| compound | symmetry | theory | result | lab value |
|---|---|---|---|---|
| ReLiNa$_2$K$_2$O$_6$ | C2/m, #12 | r2SCAN | energy above the ground-state hull 59 meV/atom; E$_{coh}$ per atom 4.39 eV atom⁻¹; calculated density 4.32 g/cm^3; formation energy with SOC -1.879 eV atom⁻¹ | - |
| GaNaP | C2/m, #12 | r2SCAN | energy above the ground-state hull 0.0 meV/atom; E$_{coh}$ per atom 2.94 eV atom⁻¹; calculated density 3.21 g/cm^3 | - |
| LiMn$_2$O$_{10}$P$_2$ | P1, #1 | r²SCAN+U | energy above the ground-state hull 67 meV/atom; calculated density 3.55 g/cm^3 | - |
| Co$_3$SnP$_4$O$_{16}$ | Pm, #6 | r²SCAN+U | energy above the ground-state hull 49 meV/atom; calculated density 4.07 g/cm^3; formation energy with SOC -2.031 eV atom⁻¹ | - |
| Ni$_3$Cs$_2$Te$_4$ | Fmmm, #69 | r²SCAN+rVV10 | energy above the ground-state hull 26 meV/atom; E$_{coh}$ per atom 3.48 eV atom⁻¹; calculated density 5.75 g/cm^3; formation energy with SOC -0.551 eV atom⁻¹ | - |
| Rb2CoPt2S4 | C2/m | r²SCAN+rVV10 | energy above the ground-state hull 25 meV/atom; E$_{coh}$ per atom 4.28 eV atom⁻¹; calculated density 5.81 g/cm^3; formation energy with SOC -0.804 eV atom⁻¹ | - |
| Cs2Ba3I8 | C2/m | r²SCAN+rVV10 | energy above the ground-state hull 106 meV/atom; E$_{coh}$ per atom 3.44 eV atom⁻¹; calculated density 3.68 g/cm^3; formation energy with SOC -1.900 eV atom⁻¹ | - |
| V$_2$Al$_2$O$_7$ | C2/c, #15 | r²SCAN+U | energy above the ground-state hull 80 meV/atom; calculated density 3.54 g/cm^3 | - |
| AmV(PO4)2 | C2/m | r²SCAN+U | energy above the ground-state hull 22 meV/atom; calculated density 5.45 g/cm^3; formation energy with SOC -2.818 eV atom⁻¹ | - |
| C$_8$H$_6$Br$_3$NO | Pca2$_1$, #29 | r²SCAN+rVV10 | energy above the ground-state hull 301 meV/atom; E$_{coh}$ per atom 4.69 eV atom⁻¹; calculated density 2.34 g/cm^3 | - |
| ZrSc$_3$Rb$_3$Se$_8$ | R$\bar{3}$m, #166 | r²SCAN+rVV10 | energy above the ground-state hull 1 meV/atom; E$_{coh}$ per atom 4.67 eV atom⁻¹; calculated density 4.34 g/cm^3 | - |
| CaY2Se4 | Pnma | r²SCAN+rVV10 | energy above the ground-state hull 0.0 meV/atom; E$_{coh}$ per atom 5.34 eV atom⁻¹; calculated density 4.77 g/cm^3 | CaY2Se4 (Yb3Se4 type): density = 4.47 g/cm³ (X-ray) |
| NaN3 | R-3m | r2SCAN | energy above the ground-state hull 0.0 meV/atom; E$_{coh}$ per atom 3.99 eV atom⁻¹; calculated density 1.88 g/cm^3 | density = 1.846 g/cm³ (hexagonal, 293 K) |
| IrFeTlO$_6$ | P312, #149 | r²SCAN+U | energy above the ground-state hull 64 meV/atom; calculated density 8.40 g/cm^3; formation energy with SOC -1.029 eV atom⁻¹ | - |
| Pu$_2$AgLiSe$_4$ | P2/m, #10 | r2SCAN | energy above the ground-state hull 14 meV/atom; E$_{coh}$ per atom 4.13 eV atom⁻¹; calculated density 7.72 g/cm^3; formation energy with SOC -1.476 eV atom⁻¹ | - |
| Na3Ag(CO3)2 | C2/m | r2SCAN | energy above the ground-state hull 49 meV/atom; E$_{coh}$ per atom 4.77 eV atom⁻¹; calculated density 3.50 g/cm^3 | - |
| Np$_3$SrBa$_2$N$_8$ | R3m, #160 | r2SCAN | energy above the ground-state hull 79 meV/atom; E$_{coh}$ per atom 5.27 eV atom⁻¹; calculated density 7.43 g/cm^3; formation energy with SOC -1.233 eV atom⁻¹ | - |
| C$_9$H$_3$Cl$_3$O$_3$ | P2$_1$2$_1$2$_1$, #19 | r²SCAN+rVV10 | energy above the ground-state hull 213 meV/atom; E$_{coh}$ per atom 5.28 eV atom⁻¹; calculated density 1.81 g/cm^3 | - |
| IrLu$_2$Ba$_3$O$_9$ | P$\bar{3}$m1, #164 | r2SCAN | energy above the ground-state hull 0.0 meV/atom; E$_{coh}$ per atom 6.00 eV atom⁻¹; calculated density 8.18 g/cm^3; formation energy with SOC -2.837 eV atom⁻¹ | - |
| NiCrO$_4$·H$_2$O | C2/c, #15 | r²SCAN+U | energy above the ground-state hull 0.0 meV/atom; calculated density 3.38 g/cm^3 | - |
| Pd$_2$Bi$_2$O$_7$ | Fd$\bar{3}$m, #227 | r2SCAN | energy above the ground-state hull 27 meV/atom; E$_{coh}$ per atom 3.84 eV atom⁻¹; calculated density 8.81 g/cm^3; formation energy with SOC -0.782 eV atom⁻¹ | - |
| type IV GdKP$_4$O$_{12}$ | - | r2SCAN | energy above the ground-state hull 0.0 meV/atom; E$_{coh}$ per atom 5.57 eV atom⁻¹; calculated density 3.51 g/cm^3 | - |
| Mn$_2$O$_4$B | P2$_1$/c, #14 | r²SCAN+U | energy above the ground-state hull 0.0 meV/atom; calculated density 4.25 g/cm^3 | - |
| InLi$_2$SbS$_4$ | P2/m, #10 | r2SCAN | energy above the ground-state hull 60 meV/atom; E$_{coh}$ per atom 3.39 eV atom⁻¹; calculated density 4.01 g/cm^3; formation energy with SOC -0.896 eV atom⁻¹ | - |